[r²SCAN] Sr3LaZn4 (P4/mmm, no. 123): energy above the hull (EAH) = 42 meV atom⁻¹, E_coh per atom = 2.11 eV per atom, N(E_F) = 0.62 per eV per atom, unrenormalized Sommerfeld coefficient γ_0 = 11.68 mJ/(mol K²), volumetric mass density = 4.83 g cm⁻³